Compound, Symmetry, Case, Theory, Magnetic moment [μB per atom]
AlMnNi2, "Cmmm, no. 65", lattice fixed to that of MnPt2Al, LDA, 1.07
SrCrF6, Fm-3m, -, SCAN+rVV10, 0.25
Tl3MnCl5, I4/mcm, -, r2SCAN+rVV10, 0.56
Cl6NaReTl, "P-31c, no. 163", -, r2SCAN+rVV10, 0.00